First-principles data

* Zn2SiS4 (space group I-42m): DFT-PBE total spin moment 0.00 μB per formula unit
* Na2TlPuCl8 (space group P2/m): r2SCAN+U magnetic moment per formula unit 0.00 μB
* spinel CdCr2O4: HSE06+D3 (remark: in its own antiferromagnetic order) total spin moment 0.00 μB/formula unit
* Zr2Fe5SiB2 (space group Pm): DFT-r2SCAN total magnetic moment 2.80 μB per formula unit
* NaMnGe (space group P4/nmm): DFT-r2SCAN net magnetic moment 3.9 μB per formula unit
* Mg4Hg11MnSe16 (space group I-42m): r2SCAN+rVV10 (remark: the magnetic order is undecided) magnetic moment 5.00 μB per formula unit
* TlInI2 (space group Amm2): r2SCAN+rVV10 total magnetic moment per formula unit 0.00 μB
* B20-type MnGe: DFT-r2SCAN net moment per formula unit 0.00 μB
* LaSm2Th4N7 (space group P6_3/mmc): DFT-r2SCAN (remark: 4f moments left out) magnetic moment per formula unit 0.00 μB
* Cd2Al2O5 (space group Cc): DFT-r2SCAN total magnetic moment 0.00 μB per formula unit
* IrTe6Br3 (space group R-3c): r2SCAN+rVV10 magnetic moment 0.00 μB per formula unit
* CoPt7 (space group Fm-3m): DFT-PBEsol (remark: doubtful) magnetic moment 3.85 μB/formula unit